crystal & space group & functional & result \\
\hline
Hf6 In1 Zn5 & Immm & r²SCAN & unit-cell volume 440.2 Å³; number of formula units Z 2 \\
HfZr3Se8 & P-4m2 & r²SCAN & unit-cell volume (12 atoms) 288.2 Å³ \\
Hf1 In3 Pd4 & R$\bar{3}$m & PET-OMAD-S (machine-learned potential) & unit-cell volume (hexagonal axes, 24 atoms) 413.2 Å³ \\
C4 N3 Rh1 & Fmmm & r²SCAN+rVV10 & unit-cell volume (64 atoms) 890.2 Å³ \\
Cu1 Mg4 Sr1 & Pmma & r²SCAN & unit-cell volume 296.0 Å³; number of formula units Z 2 \\
Au1 Sn1 Y2 & P2$_{1}$/m & r²SCAN & unit-cell volume 208.2 Å³; number of formula units Z 2 \\
NaGaSn2 & C2221 & r²SCAN & unit-cell volume 430.2 Å³; number of atoms in the cell 16; volume per atom 26.89 Å³ \\
Ge1 Si13 & R3m & PET-OMat-S (machine-learned potential) & unit-cell volume (hexagonal axes, Z = 3) 865.9 Å³ \\